Simulation summary

r2SCAN with HSE06 band edges predicts that interstitial hydrogen (H(i)) in magnesium aluminum oxide spinel has a zero-phonon line energy E_ZPL for capture of a hole by the defect with charge -1 of 4.78 eV, a reorganization energy for hole capture by the q = -1 defect of 1.57 eV, a mean energy of the phonons coupled to hole capture by a centre of charge -1 of 77 meV, a lower bound to the Huang-Rhys S factor for hole capture at a centre in charge state -1 of 20.3, a ΔEb (classical, nonradiative hole capture, q = -1) of 1.63 eV and a photoluminescence peak energy for radiative recombination of a valence-band hole with the defect in charge state -1 of 3.20 eV.
r2SCAN+rVV10 predicts that BeIn2Se4 in I-42m has a F_vib(50 K) of 33 meV atom⁻¹, a F_vib(100 K) of 28 meV atom⁻¹, a F_vib(200 K) of 7 meV atom⁻¹, a F_vib(298 K) of -24 meV atom⁻¹, a F_vib(600 K) of -163 meV atom⁻¹ and a F_vib(1000 K) of -406 meV atom⁻¹.